Simulation summary

BaSrMn$_{2}$O$_{6}$ (P6$_{3}$/mmc); PBEsol+DMFT at 600 K with no U on the anions, paramagnetic, at long wavelengths; long-wave refractive index by DMFT 2.61